Simulation summary

trigonal Na2PtC2 [P-3m1], conduction electrons by r²SCAN + SOC (remark: The undoped crystal's own electrons and holes change the coefficient by 10 μV/K or more up to 10¹⁸ per cm³ at 300 K, up to 10¹⁹ at 600 K and up to 10²⁰ at 900 K, and the second set's often at heavier doping and lower temperature too. Those values hang on the gap, and on giving electrons and holes the same relaxation time. r2SCAN usually makes a gap too narrow. HSE06 gives these bands a gap of 0.62 eV) -> Seebeck coefficient (1e+18 cm⁻³ doping, 300 K) -242 μV K⁻¹, Seebeck coefficient (1e+19 cm⁻³ doping, 300 K) -192 μV K⁻¹, Seebeck coefficient (1e+20 cm⁻³ doping, 300 K) -62 μV K⁻¹
CdCl2-type cadmium(II) bromide, conduction electrons by HSE06 + SOC -> peak thermoelectric power factor per relaxation time at 900 K for a thermopower magnitude of 100 μV/K or more 11 ×10¹⁰ W/(m K² s)
monoclinic Sn2TiSe4S2 [C2/m] by rVV10 -> D(E) averaged from about 0.2 eV below to about 0.2 eV above E_F 0.259 states/eV per atom
YRuRh2B [P4/mmm] by r2SCAN -> spectral reflectance R(λ) at 450 nm 58 %, spectral reflectance R(λ) at 550 nm 50 %, spectral reflectance R(λ) at 633 nm 47 %, spectral reflectance R(λ) at 650 nm 46 %
YPdBC [P4/nmm] by r2SCAN -> small-sphere absorption in water over the 400–700 nm range 13 μm²/μm³, small-sphere absorption in water over the 700–1350 nm range 8.7 μm²/μm³
rhombohedral Zn2Al3InO8 [R-3m] by WC -> calculated band gap 2.77 eV
rhombohedral ScHf2Zr4 [R-3m] by r2SCAN -> mean atomic volume 23.3 Å^3/atom
tetragonal Cu6TaVSe8 [P-4m2] by r2SCAN -> Bader partial charge averaged over Cu sites 0.37 e, Bader partial charge averaged over Ta sites 1.67 e, Bader partial charge averaged over V sites 1.36 e, Bader partial charge averaged over Se sites -0.66 e
monoclinic Lu2WO6 [P2/c], zirconium-on-lutetium substitution (Zr_Lu), site 4g at 0.3 0.32 0.92, in the growth that favours it most by r²SCAN with HSE06 band edges (remark: further charges may be stable) -> formation energy at the VBM for charge state +1 -3.59 eV, formation energy at the VBM for charge state 0 0.15 eV
tetragonal VWMo6 [P4/mmm] by r2SCAN -> N(E_F) including spin-orbit coupling 0.46 per eV per atom
amorphous Hf51La37Zr12 oxynitride with 46% N by r2SCAN (remark: a learned potential made the glass) -> low-frequency dielectric constant 24.541
orthorhombic BaSrMgAsP [Cmc21], conduction electrons by r²SCAN + SOC -> peak thermoelectric power factor per relaxation time at 600 K for a thermopower magnitude of 100 μV/K or more 10 ×10¹⁰ W/(m K² s), peak thermoelectric power factor per relaxation time at 900 K for a thermopower magnitude of 100 μV/K or more 22 ×10¹⁰ W/(m K² s)
K2AgP [Cmcm] by r²SCAN+rVV10 -> bulk modulus 27 GPa
tetragonal lithia (Li2O) [P42/mnm], (001) slab, 4.6 Å film by HSE06 -> calculated minimum direct band gap 4.093 eV
tetragonal Cu8In (100) surface [I4/mmm], 15.5 Å film by LDA -> calculated band gap 0.00 eV
tetragonal BaCa2NP [P4/mmm], at 1.5 GPa by r2SCAN -> calculated band gap 0.00 eV
sulvanite Cu3NbTe4 [P-43m] by r2SCAN -> shear modulus G 23 GPa, Young's modulus (Y) 57 GPa
orthorhombic Ca6Au5Ga [Immm] by r2SCAN -> second-order elastic constant C11 90.9 GPa, second-order elastic constant C12 38.4 GPa, second-order elastic constant C13 31.6 GPa, second-order elastic constant C22 83.2 GPa, second-order elastic constant C23 41.7 GPa, second-order elastic constant C33 87.0 GPa
orthorhombic MgCuAl2 [Cmcm] by r2SCAN -> spectral reflectance R(λ) at 450 nm 71 %, spectral reflectance R(λ) at 550 nm 64 %, spectral reflectance R(λ) at 633 nm 65 %, spectral reflectance R(λ) at 650 nm 65 %
NaBaInP2 [I-4m2] by HSEsol -> calculated band gap 0.93 eV
CdZnSeTe [I212121], at 6 GPa by r2SCAN -> lowest zone-centre optic mode frequency (negative when imaginary) 31.77 cm-1
cubic Co4MnSe8 [F-43m] by HSE06 -> calculated spin-resolved band gap (one channel) 2.07 eV
hexagonal diamond elemental silicon, -1.5% biaxial strain in the (10-10) plane by LDA -> total energy per atom referenced to zero strain 6.103 meV atom⁻¹, mean in-plane stress σ_∥ (positive = tensile) -3.337 GPa
orthorhombic NbVFe [Pmmn], 2 + 2 superlattice by PBEsol -> average bond length from Nb to its 14 closest atoms 2.832 angstrom